Simulation summary

When a Pd2Ni13(100) slab (P-1) is calculated with r2SCAN, the surface formation energy is 2.09 J m-2.

We ran r2SCAN on Y4NS3 (Cmmm) (remark: metallic, and in good metals electrons carry most of the heat) and found that its Wiedemann–Franz electronic thermal conductivity at 300 K is 19 W/mK, its ratio of bulk modulus to shear modulus is 1.52, its P-wave velocity V_P is 6.35 km s⁻¹, its transverse speed of sound is 3.76 km s⁻¹, its average sound velocity is 4.16 km s⁻¹, its T_Debye is 460 K and its theoretical minimum κ_L is 1.1 W/mK.

When Zn5Nd (P6/mmm) is calculated with r2SCAN, the electron-phonon coupling strength is 0.51, the percentage of the electron-phonon coupling constant λ from the three lowest branches is 44 %, the superconducting T_c without 4f moments is 0.87 K, the superconducting transition temperature from an anisotropic calculation without 4f moments is 1.0 K, the critical temperature T_c from McMillan's formula with 4f magnetism ignored is 1.0 K and the Allen–Dynes T_c neglecting 4f magnetic moments is 1.0 K.

We ran LDA on Ag2SrS2 (P-3m1) and found that its harmonic mean of the directional hole effective masses is 0.291 m₀.

When La2Te3 (I-43d) is measured, the cohesive energy is 4.76 eV per atom (heats of formation) and the formation enthalpy is -724 kJ/mol (298 K). When La2Te3 (Th3P4-defect structure, I-43d) is measured, the density is 6.6 g/cm³. We ran r2SCAN+rVV10 on La2Te3 (Pnma) and found that its E_hull is 0.0 meV/atom, its E_coh per atom is 5.08 eV atom⁻¹, its crystal density is 6.42 g/cc and its DFT+SOC formation energy is -1.879 eV atom⁻¹.

When RhMg8 (I4/mmm) is calculated with r2SCAN, the bulk modulus is 48 GPa.

We ran r2SCAN on InIrRuZr (F-43m) and found that its bulk modulus is 206 GPa.

When Ni4Pt7 (P-1) is calculated with r2SCAN, the d ln μ/d ln V of the magnetic moment μ is 0.65 and the hydrostatic bulk modulus is 227 GPa.

We ran r2SCAN on LiPtF6 (R-3) and found that its mean atomic volume is 12.0 Å³ per atom.

When Eu4As2O (I4/mmm) is calculated with r2SCAN+rVV10, the first-neighbor distance r(Eu–O) is 2.36 angstrom and the first-neighbor distance r(Eu–As) is 3.04 angstrom.

When BeNi2Si (Fm-3m) is calculated with r2SCAN, the rigidity modulus is 81 GPa and the Young's modulus (Y) is 217 GPa.

We ran r2SCAN on Sr2DyRuO6 (P21/c) (at 600 K) and found that its phononic part of the thermal conductivity is 1.8 W/mK, its k_L (no isotope scattering) is 1.8 W/mK, its lattice thermal conductivity at a grain size of 100 nm is 1.6 W/mK, its lattice contribution to the thermal diffusivity is 0.62 mm²/s, its isochoric volumetric heat capacity is 2.86 MJ/(m³ K) and its heat-capacity-weighted anharmonic linewidth-to-frequency ratio in percent is 6.4.